Calculated properties

Q: What does DFT (r2SCAN) give for Sc3ZrAg2 [P4/mmm]?
A: The worst-axis ρ0λ is 20.7 ×10⁻¹⁶ Ω m².

Q: What does DFT (r2SCAN) give for Hf2Rh2Au [P4/mbm]?
A: The worst-axis ρ0λ is 23.5 ×10⁻¹⁶ Ω m².

Task: estimate the DFT (r2SCAN) result for Ca₅AuPb₄ [No. 123].
Answer: worst-axis ρ0λ 58.3 ×10⁻¹⁶ Ω m²

Task: estimate the DFT (r2SCAN) result for Mg₂AgAl₃ [No. 194].
Answer: worst-axis ρ0λ 20.7 ×10⁻¹⁶ Ω m²

Task: estimate the r2SCAN+rVV10 result for Tl3InSn3S8 [R-3m].
Answer: worst-axis ρ0λ 29.9 ×10⁻¹⁶ Ω m²

Task: estimate the DFT (r2SCAN) result for Zr₈C₄ON₃ [No. 166].
Answer: worst-axis ρ0λ 17.4 ×10⁻¹⁶ Ω m²

Task: estimate the DFT (r2SCAN) result for BaAu₄In₂ [No. 139].
Answer: worst-axis ρ0λ 20.6 ×10⁻¹⁶ Ω m²

Task: estimate the DFT (r2SCAN) result for ScNi₆Ge₆ [No. 191].
Answer: worst-axis ρ0λ 36.4 ×10⁻¹⁶ Ω m²